First-principles data

crystal  symmetry  system  method  result  observed
Al₃CoLa₃Sn₂  P-62m  -  r²SCAN  energy above hull 121 meV/atom; cohesive energy 4.35 eV/atom; states at Fermi level 0.41 per eV per atom; unenhanced Sommerfeld coefficient 8.73 mJ/(mol K²); density 5.96 g/cm³; formation energy with spin-orbit coupling -0.594 eV/atom  -
t-zirconium(IV) oxide (ZrO2)  -  under 5 GPa  PBEsol  lowest optical phonon at the zone centre (negative if imaginary) 144.6 cm⁻¹; mean linear thermal expansion coefficient at 300 K 8.599 10⁻⁶/K; thermal expansion coefficient across the c axis at 300 K 7.753 10⁻⁶/K; thermal expansion coefficient along the c axis at 300 K 10.29 10⁻⁶/K; mean Grüneisen parameter at 300 K 1.919; heat capacity at constant pressure at 300 K 56.85 J/(mol K)  ZrO2 (tetragonal (Y-TZP), P42/nmc) at ambient pressure: linear thermal expansion coefficient = 10 10⁻⁶/K (ceramic, yttria-stabilised); ZrO2 (tetragonal, P42/nmc) at ambient pressure: linear thermal expansion coefficient = 10.5 10⁻⁶/K (ceramic, 303 to 873 K, Y2O3-stabilised (Y-TZP)), linear thermal expansion coefficient = 11.4 10⁻⁶/K (along c, yttria-stabilised), heat capacity = 51.6 J/(mol K) (ceramic, 298 K)
La3Al  Pm-3m  -  r²SCAN, harmonic  ratio of the lowest phonon gap's upper edge to its lower (1 if there is no gap) by r2SCAN 1.38; zero-point energy by r2SCAN 16.0 meV per atom; vibrational entropy at 298 K by r2SCAN 206.0 J/(mol K)  -
Cd₂Cu₄Zn  R-3  element: Zn  r²SCAN, harmonic, at constant volume  harmonic heat capacity at 298 K by r2SCAN 168.0 J/(mol K)  -
CaCu₂O₄  I4₁/a  -  r²SCAN, quasi-harmonic to first order, at constant pressure, with the electrons' part, if any  heat capacity at constant pressure at 300 K by r2SCAN 133.0 J/(mol K)  -
LiNi  R-3m  on the lattice of MgNi  PBEsol+DMFT  electronic heat capacity coefficient γ 22.92 mJ/(mol K²)  -
BaSrAuN  Cmcm  -  r²SCAN+rVV10  vibrational entropy (50 K) 34.4 J/(mol K); vibrational entropy (100 K) 75.6 J/(mol K); vibrational entropy (200 K) 131.6 J/(mol K); vibrational entropy (298 K) 168.0 J/(mol K); vibrational entropy (600 K) 235.6 J/(mol K); vibrational entropy (1000 K) 286.4 J/(mol K)  -
AlGa₃Pd₄Y₂  Amm2  -  PBEsol+DMFT  electronic heat capacity coefficient γ 15.27 mJ/(mol K²)  -